Computed values

We ran r2SCAN+rVV10 on Y4PtAuSe2 (space group P2/m, monoclinic) and found that its Y 4d PDOS per atom integrated over occupied states is 2.0, its E_F-referenced center of mass of the occupied Y 4d partial DOS is -2.88 eV, its Pt 5d PDOS per atom integrated over occupied states is 9.0, its E_F-referenced center of mass of the occupied Pt 5d partial DOS is -3.52 eV, its Au 5d PDOS per atom integrated over occupied states is 9.5 and its E_F-referenced center of mass of the occupied Au 5d partial DOS is -5.32 eV.

We ran HSE06 with spin–orbit coupling on positive charge carriers (holes) in Sr2CaAs2 (space group Ibam, orthorhombic) and found that its max. power factor/τ (T = 300 K) is 10 ×10¹⁰ W/(m K² s), its max. power factor/τ (T = 600 K) is 26 ×10¹⁰ W/(m K² s) and its max. power factor/τ (T = 900 K) is 37 ×10¹⁰ W/(m K² s).

We ran DFT (r2SCAN) on Ca5Rh2Au2 (space group Cmce, orthorhombic) and found that its atomic volume is 25 Å³/atom.

When sulfur on the antimony site (S_Sb) in YSbS3 (space group P21/m, monoclinic) is calculated with r2SCAN+rVV10 with HSE06 band edges, the ZPL position for electron capture by a center of charge +1 is 0.71 eV, the Franck-Condon shift d_FC for capture of an electron by a center of charge +1 is 0.75 eV, the average vibrational quantum for electron capture by a centre of charge +1 is 18 meV, the S (Huang–Rhys, lower bound) for e⁻ capture at q = +1 is 42.2 and the classical barrier for nonradiative electron capture in the +1 charge state is 0.00 eV.

When LaIrIn2Te (space group P4/mmm, tetragonal) is calculated with r2SCAN+rVV10, the Te 5p projected DOS at the Fermi level (states/eV per Te atom) is 0.080.

When BeCu2SnS4 (space group I-42m) is calculated with B3LYP, the calculated band gap is 1.5 eV.

We ran DFT (r2SCAN) on LaAg2Ga (space group Amm2, orthorhombic) and found that its stiffness coefficient c44 is 10.7 GPa, its stiffness coefficient c55 is 27.2 GPa and its stiffness coefficient c66 is 40.7 GPa.

We ran PET-MAD-S 1.6+D3(BJ) (machine-learned potential) on KRbBr2F2 (space group Cmme, orthorhombic) (superlattice period 2 + 2) and found that its bulk modulus is 25 GPa.

We ran r2SCAN+U on Ba3FeSb2O9 (space group C2/m, monoclinic) and found that its slope of ln(magnetic moment) vs. ln(volume) is 0.07.

When HfZrV10 (space group C2/m, monoclinic) is calculated with DFT (r2SCAN), the softest optical mode frequency at q = 0 (negative if unstable) is -124.9 1/cm.

When Ba2CePaP4 (space group P2/m, monoclinic) is calculated with r2SCAN+rVV10, the E_form is -1.5 eV per atom.

We ran r2SCAN+rVV10 on Ba2YInSe5 (space group Cmc21, orthorhombic) (at T = 300 K) and found that its a-axis lattice thermal conductivity is 2.9 W/(m K), its b-direction phonon thermal conductivity k_ph is 0.99 W/(m K) and its lattice part of the thermal conductivity along c is 1.3 W/(m K).